Simulation summary

HSE06 + SOC run on Ge0.0625Si0.9375–Ge0.1875Si0.8125 heterointerface on Si0.5Ge0.5(001) finished: electron barrier from Ge0.0625Si0.9375 into Ge0.1875Si0.8125 = 0.0978 eV, hole barrier from Ge0.0625Si0.9375 into Ge0.1875Si0.8125 = -0.0582 eV, calculated energy gap of Ge0.0625Si0.9375 = 0.809 eV, calculated energy gap of Ge0.1875Si0.8125 = 0.849 eV